Task: estimate the r2SCAN+rVV10 result for triclinic C16H12BrClO2S (P-1, no. 2).
Answer: main component V_zz of the EFG tensor at S -19.6 ×10²¹ V/m², S quadrupolar asymmetry parameter η_Q 0.17, magnitude of e²qQ/h at the S site 32.9 MHz, frequency of the uppermost S NQR line 16.5 MHz, main component V_zz of the EFG tensor at Br 74.4 ×10²¹ V/m² and Br quadrupolar asymmetry parameter η_Q 0.08

Q: What does DFT-r2SCAN give for Ta3Mn8Si (P3m1)?
A: The main component V_zz of the EFG tensor at Si is -1.77 ×10²¹ V/m² and the Si quadrupolar asymmetry parameter η_Q is 0.75.

Task: estimate the DFT-r2SCAN result for LaGaF6 (R-3m).
Answer: main component V_zz of the EFG tensor at La 7.60 ×10²¹ V/m², La quadrupolar asymmetry parameter η_Q 0.00, magnitude of e²qQ/h at the La site 37.8 MHz, frequency of the uppermost La NQR line 8.11 MHz, main component V_zz of the EFG tensor at Ga -2.15 ×10²¹ V/m² and Ga quadrupolar asymmetry parameter η_Q 0.00

Task: estimate the r2SCAN+rVV10 result for orthorhombic C2O2Cl2 (Pbca, no. 61).
Answer: main component V_zz of the EFG tensor at Cl 32.1 ×10²¹ V/m², Cl quadrupolar asymmetry parameter η_Q 0.39, magnitude of e²qQ/h at the Cl site 63.4 MHz and frequency of the uppermost Cl NQR line 32.5 MHz

Task: estimate the DFT-r2SCAN result for orthorhombic BaIr2Zn3 (Cmcm, no. 63).
Answer: main component V_zz of the EFG tensor at Ba -16.6 ×10²¹ V/m², Ba quadrupolar asymmetry parameter η_Q 0.50, magnitude of e²qQ/h at the Ba site 94.5 MHz and frequency of the uppermost Ba NQR line 49.2 MHz

Q: What does DFT-r2SCAN give for orthorhombic ZrMn4Ge6 (Fmm2, no. 42)?
A: The main component V_zz of the EFG tensor at Zr is 8.19 ×10²¹ V/m², the Zr quadrupolar asymmetry parameter η_Q is 0.62, the magnitude of e²qQ/h at the Zr site is 34.9 MHz and the frequency of the uppermost Zr NQR line is 9.82 MHz.

Task: estimate the DFT-r2SCAN result for tetragonal La2Cu4ZnGe3 (P-4m2, no. 115).
Answer: main component V_zz of the EFG tensor at La 6.16 ×10²¹ V/m², La quadrupolar asymmetry parameter η_Q 0.69, magnitude of e²qQ/h at the La site 30.7 MHz, frequency of the uppermost La NQR line 6.24 MHz, main component V_zz of the EFG tensor at Zn -2.39 ×10²¹ V/m² and Zn quadrupolar asymmetry parameter η_Q 0.00

Q: What does DFT-r2SCAN give for tetragonal SrMgZnSn2 (I-4m2, no. 119)?
A: The main component V_zz of the EFG tensor at Sn is -17.0 ×10²¹ V/m² and the Sn quadrupolar asymmetry parameter η_Q is 0.77.

Task: estimate the DFT-r2SCAN result for cubic Ba4CuNb3O12 (Im-3m, no. 229).
Answer: main component V_zz of the EFG tensor at Ba -1.87 ×10²¹ V/m², Ba quadrupolar asymmetry parameter η_Q 0.00, magnitude of e²qQ/h at the Ba site 10.7 MHz, frequency of the uppermost Ba NQR line 5.34 MHz, main component V_zz of the EFG tensor at Cu 0.00 ×10²¹ V/m² and main component V_zz of the EFG tensor at Nb -23.5 ×10²¹ V/m²

Q: What does r2SCAN+rVV10 give for BaCdP (C2/m)?
A: The main component V_zz of the EFG tensor at P is 2.27 ×10²¹ V/m² and the P quadrupolar asymmetry parameter η_Q is 0.74.

Q: What does DFT-r2SCAN give for trigonal Cs2RhAgH6 (P-3m1, no. 164)?
A: The main component V_zz of the EFG tensor at Cs is 8.34 ×10²¹ V/m², the Cs quadrupolar asymmetry parameter η_Q is 0.00, the magnitude of e²qQ/h at the Cs site is 0.692 MHz, the frequency of the uppermost Cs NQR line is 0.148 MHz, the main component V_zz of the EFG tensor at Rh is 3.14 ×10²¹ V/m² and the Rh quadrupolar asymmetry parameter η_Q is 0.00.

Q: What does DFT-r2SCAN give for orthorhombic Sc4GaAlO (Cmcm, no. 63)?
A: The main component V_zz of the EFG tensor at Ga is -1.82 ×10²¹ V/m², the Ga quadrupolar asymmetry parameter η_Q is 0.01, the magnitude of e²qQ/h at the Ga site is 7.53 MHz, the frequency of the uppermost Ga NQR line is 3.77 MHz, the main component V_zz of the EFG tensor at Al is -0.47 ×10²¹ V/m² and the Al quadrupolar asymmetry parameter η_Q is 0.04.

Task: estimate the r2SCAN+rVV10 result for monoclinic BaPbMgTe3 (P2_1/m, no. 11).
Answer: main component V_zz of the EFG tensor at Ba 4.02 ×10²¹ V/m², Ba quadrupolar asymmetry parameter η_Q 0.24, magnitude of e²qQ/h at the Ba site 22.9 MHz, frequency of the uppermost Ba NQR line 11.6 MHz, main component V_zz of the EFG tensor at Pb -10.6 ×10²¹ V/m² and Pb quadrupolar asymmetry parameter η_Q 0.27

Q: What does DFT-r2SCAN give for hexagonal Sc3CoIn3Ge2 (P-62m, no. 189)?
A: The main component V_zz of the EFG tensor at Ge is -7.65 ×10²¹ V/m², the Ge quadrupolar asymmetry parameter η_Q is 0.00, the magnitude of e²qQ/h at the Ge site is 36.2 MHz and the frequency of the uppermost Ge NQR line is 6.04 MHz.

Q: What does r2SCAN+U give for K2ZnNiF6 (Fm-3m)?
A: The main component V_zz of the EFG tensor at F is 9.96 ×10²¹ V/m² and the F quadrupolar asymmetry parameter η_Q is 0.00.

Task: estimate the DFT-r2SCAN result for monoclinic Ni2PtCu2Zn2 (C2/m, no. 12).
Answer: main component V_zz of the EFG tensor at Ni 1.38 ×10²¹ V/m², Ni quadrupolar asymmetry parameter η_Q 0.62, magnitude of e²qQ/h at the Ni site 5.41 MHz, frequency of the uppermost Ni NQR line 2.88 MHz, main component V_zz of the EFG tensor at Cu -2.45 ×10²¹ V/m² and Cu quadrupolar asymmetry parameter η_Q 0.34

Q: What does r2SCAN+U give for orthorhombic lithium manganese arsenate (Pnma, no. 62)?
A: The main component V_zz of the EFG tensor at Li is 0.07 ×10²¹ V/m², the Li quadrupolar asymmetry parameter η_Q is 0.80, the magnitude of e²qQ/h at the Li site is 0.067 MHz, the frequency of the uppermost Li NQR line is 0.037 MHz, the main component V_zz of the EFG tensor at Mn is 3.16 ×10²¹ V/m² and the Mn quadrupolar asymmetry parameter η_Q is 0.29.

Task: estimate the DFT-r2SCAN result for orthorhombic VMo2Ir3 (Pmmm, no. 47).
Answer: main component V_zz of the EFG tensor at V -1.51 ×10²¹ V/m², V quadrupolar asymmetry parameter η_Q 0.91, magnitude of e²qQ/h at the V site 1.90 MHz, frequency of the uppermost V NQR line 0.370 MHz, main component V_zz of the EFG tensor at Mo -0.94 ×10²¹ V/m² and Mo quadrupolar asymmetry parameter η_Q 0.76

Task: estimate the DFT-r2SCAN result for tetragonal SrNiSn3 (I4mm, no. 107).
Answer: main component V_zz of the EFG tensor at Sr 1.13 ×10²¹ V/m², Sr quadrupolar asymmetry parameter η_Q 0.00, magnitude of e²qQ/h at the Sr site 8.34 MHz, frequency of the uppermost Sr NQR line 1.39 MHz, main component V_zz of the EFG tensor at Ni -2.00 ×10²¹ V/m² and Ni quadrupolar asymmetry parameter η_Q 0.00

Q: What does DFT-r2SCAN give for hexagonal Ag2V3PoS6 (P-62m, no. 189)?
A: The main component V_zz of the EFG tensor at Po is 188 ×10²¹ V/m² and the Po quadrupolar asymmetry parameter η_Q is 0.02.

Q: What does DFT-r2SCAN give for tetragonal Ba2Au4InSn3 (P-4m2, no. 115)?
A: The main component V_zz of the EFG tensor at Ba is 2.80 ×10²¹ V/m², the Ba quadrupolar asymmetry parameter η_Q is 0.40, the magnitude of e²qQ/h at the Ba site is 16.0 MHz, the frequency of the uppermost Ba NQR line is 8.18 MHz, the main component V_zz of the EFG tensor at In is -6.16 ×10²¹ V/m² and the In quadrupolar asymmetry parameter η_Q is 0.00.

Task: estimate the DFT-r2SCAN result for orthorhombic Ti4RhCu (Cmmm, no. 65).
Answer: main component V_zz of the EFG tensor at Rh -3.31 ×10²¹ V/m², Rh quadrupolar asymmetry parameter η_Q 0.16, main component V_zz of the EFG tensor at Cu -4.42 ×10²¹ V/m², Cu quadrupolar asymmetry parameter η_Q 0.01, magnitude of e²qQ/h at the Cu site 23.5 MHz and frequency of the uppermost Cu NQR line 11.7 MHz

Q: What does DFT-r2SCAN give for hexagonal TaNb2B6 (P6/mmm, no. 191)?
A: The main component V_zz of the EFG tensor at Ta is 9.35 ×10²¹ V/m², the Ta quadrupolar asymmetry parameter η_Q is 0.00, the magnitude of e²qQ/h at the Ta site is 716 MHz, the frequency of the uppermost Ta NQR line is 154 MHz, the main component V_zz of the EFG tensor at Nb is 4.77 ×10²¹ V/m² and the Nb quadrupolar asymmetry parameter η_Q is 0.00.

Q: What does DFT-r2SCAN give for orthorhombic indium tantalate (Cmmm, no. 65)?
A: The main component V_zz of the EFG tensor at In is 9.81 ×10²¹ V/m², the In quadrupolar asymmetry parameter η_Q is 0.33, the magnitude of e²qQ/h at the In site is 183 MHz, the frequency of the uppermost In NQR line is 30.3 MHz, the main component V_zz of the EFG tensor at Ta is 31.0 ×10²¹ V/m² and the Ta quadrupolar asymmetry parameter η_Q is 0.80.